- rhombohedral Sc$_{3}$Ni$_{8}$Zn (R3m, No. 160): r2SCAN meta-GGA conventional cell volume (hexagonal axes, 36 atoms) 466.2 Å³
- trigonal IrAl (P3m1, No. 156): DFT (PBE) unit cell volume (Z = 4) 117.0 Å³
- orthorhombic Y$_{2}$PtO$_{5}$ (Pnma, No. 62): r2SCAN meta-GGA cell volume V 437.1 Å³, number of formula units Z 4, volume per atom 13.66 Å³
- orthorhombic Fe$_{2}$CoPtNi$_{4}$ (Pmm2, No. 25): EAM (force field) volume of the conventional unit cell (8 atoms) 90.82 Å³
- hexagonal PdCd$_{2}$In (P6$_{3}$/mmc, No. 194): r2SCAN meta-GGA unit cell volume 161.8 Å³, number of atoms in the cell 8
- triclinic Mg$_{6}$ZnBe$_{5}$Si$_{6}$O$_{24}$ (P1, No. 1): r2SCAN meta-GGA cell volume 450.7 Å³, number of atoms in the cell 42
- Ba5Hf4Se13 (I4/mmm): DFT (PBEsol) unit-cell volume (Z = 2) 1246 Å³
- monoclinic KTlAg$_{2}$Se$_{2}$ (P2$_{1}$/m, No. 11): DFT (PBEsol) conventional cell volume (Z = 2) 285.1 Å³, volume per atom 23.76 Å³